Calculated properties

According to HSE06, ZrTeSe (P3m1) has a computed bandgap of 0.17 eV.

At the r2SCAN level, NaAg3F6 (Amm2) shows a computed bandgap of 0.21 eV.

According to HSE06, Sr2La2MgMnO8 (Pmm2) has a computed bandgap of 3.75 eV.

At the PBEsol level, MoPt2Zn (P4/mmm) (on the lattice of MoRh2Zn) shows a computed bandgap of 0.00 eV.

At the r2SCAN+rVV10 level, Tl2MnZr2S6 (C2/m) shows a computed bandgap of 1.17 eV.

At the PBEsol level, AgSn2Se3 (C2/m) (Immm order) shows a computed bandgap of 0.00 eV.

According to an optimally tuned hybrid with spin-orbit coupling, BiScSe3 (P21/m) has a computed bandgap of 0.97 eV.

At the LDA level, tin(II) telluride (SnTe) (Pnma) (+1.8% shear strain between [010] and [001]) (remark: doubtful: the gap is so narrow that the bands may be crossed or inverted) shows a computed bandgap of 0.14 eV. As measured, unstrained SnTe (phase not stated) has a band gap of 0.3 eV (4.2 K, direct, band order inverted at L).